First-principles data

crystal	symmetry	functional	remark	result
AgCrTe4	P2/m	DFT (PBEsol)	not the ground state	volume of the conventional unit cell (6 atoms) 156.7 Å³
Mn2Ti2SrO9	Pmmn	PBE+U	-	volume of the conventional unit cell 336.3 Å³; number of atoms in the cell 28
SnCs2GeCl6	Pm	DFT (r2SCAN)	-	volume of the conventional unit cell 354.6 Å³; number of formula units Z 1; volume per atom 35.46 Å³
AlGaIn2P4	Pmm2	GFN1-xTB (tight binding)	-	volume of the conventional unit cell 190.7 Å³; number of atoms in the cell 8; volume per atom 23.83 Å³
Ni2TiLaGe2	P-3m1	DFT (r2SCAN)	-	volume of the conventional unit cell 103.9 Å³; number of atoms in the cell 6
PtRh2Ru2	P-3m1	DFT (r2SCAN)	-	volume of the conventional unit cell (Z = 1) 69.80 Å³; volume per atom 13.96 Å³
SnO2	Fd-3m	PET-OMat-S (machine-learned potential)	-	volume of the conventional unit cell 744.5 Å³; number of formula units Z 16
S	P3221	r2SCAN+D3(BJ)-ATM+SOC	-	volume of the conventional unit cell 75.86 Å³; number of atoms in the cell 3; volume per atom 25.29 Å³
KSe (dipotassium diselenide)	Immm	DFT (r2SCAN)	-	volume of the conventional unit cell (8 atoms) 295.8 Å³
LaRuH5	Immm	DFT (r2SCAN)	-	volume of the conventional unit cell 288.7 Å³; number of atoms in the cell 28
Sn3Ir2	P6_3/mmc	DFT (r2SCAN)	-	volume of the conventional unit cell (Z = 2) 206.6 Å³; volume per atom 20.66 Å³
CsGaCl4 (cesium tetrachlorogallate)	Pmn2_1	optB86b-vdW	-	volume of the conventional unit cell 399.8 Å³; number of atoms in the cell 12
Sc3Cs2O2N2	P2_1/m	r2SCAN+rVV10	-	volume of the conventional unit cell 1074 Å³; number of atoms in the cell 36
B2 RhAl	Pm-3m	DFT (r2SCAN)	-	volume of the conventional unit cell (Z = 1) 26.40 Å³; volume per atom 13.20 Å³
Pb2Rb2O3	I2_13	DFT (r2SCAN)	-	volume of the conventional unit cell 673.4 Å³; number of formula units Z 4; volume per atom 24.05 Å³
BiCsS2	R-3m	vdW-DF2	-	volume of the conventional unit cell (hexagonal axes) 404.3 Å³; number of formula units Z 3